Within HSE, AgI3 (R-3m, rhombohedral) is found to have a lowest ω_opt(Γ) (< 0 if imaginary) of 24.71 cm⁻¹.